| compound | symmetry | method | result |
|---|---|---|---|
| In2NaAgS4 | I-42m, No. 121 | PET-OMat-S (machine-learned potential) | unit cell volume 418.6 Å³; number of atoms in the cell 16; volume per atom 26.16 Å³ |
| In2GaP3 | I-4m2 | r2SCAN | unit cell volume 286.0 Å³; number of formula units Z 2 |
| Cu2NiSi | I-4m2, No. 119 | PBEsol | unit cell volume 88.50 Å³; number of formula units Z 2 |
| K2CsBr3 | P-3m1, No. 164 | mBEEF | unit cell volume (Z = 1) 245.3 Å³; volume per atom 40.89 Å³ |
| NaTlF4 | R-3m | PBEsol | unit cell volume (hexagonal axes, 18 atoms) 245.3 Å³ |
| iron(II) metasilicate | Pbca, No. 61 | r²SCANh | unit cell volume (Z = 16) 872.8 Å³ |
| η-Sn4Au | Ccce, No. 68 | PET-OMAD-S (machine-learned potential) | unit cell volume 495.9 Å³; number of formula units Z 4; volume per atom 24.80 Å³ |
| ScHf2Fe9 | R-3m | PBEsol | unit cell volume (hexagonal axes) 464.5 Å³; number of formula units Z 3; volume per atom 12.90 Å³ |
| AuTlS2 | P4/mbm, No. 127 | r²SCAN+rVV10 | unit cell volume (Z = 2) 193.8 Å³ |
| alpha-iron(II) sulphate | - | r²SCAN+U | unit cell volume 279.1 Å³; number of atoms in the cell 24 |
| HgNiF6 | R-3, No. 148 | LDA+U | unit cell volume (hexagonal axes, 24 atoms) 274.0 Å³ |
| SrAgTeBr | R-3m | r²SCAN+rVV10 | unit cell volume (hexagonal axes, Z = 6) 748.6 Å³; volume per atom 31.19 Å³ |
| NbTaC2 | R-3m, No. 166 | PBEsol | unit cell volume (hexagonal axes) 131.8 Å³; number of atoms in the cell 12; volume per atom 10.98 Å³ |
| Rh2Mg5 | P63/mmc, No. 194 | r2SCAN | unit cell volume (Z = 4) 506.5 Å³ |
| Sn2Si3CGe4 | R3m, No. 160 | GFN1-xTB (tight binding) | unit cell volume (hexagonal axes, Z = 3) 656.4 Å³; volume per atom 21.88 Å³ |
| CdHgZn2O4 | R3m | r²SCAN+D3(BJ)-ATM | unit cell volume (hexagonal axes) 335.4 Å³; number of atoms in the cell 24 |